Within PET-MAD-S 1.6 (machine-learned potential), Al₆As₂PSb₃ (space group P31m, trigonal) is found to have a volume of the conventional unit cell of 308.7 Å³ and a number of atoms in the cell of 12. Pt₃PdS₄ (space group C2/m, monoclinic) was studied in DFT (r2SCAN), where its volume of the conventional unit cell equals 272.4 Å³ and its number of atoms in the cell equals 16.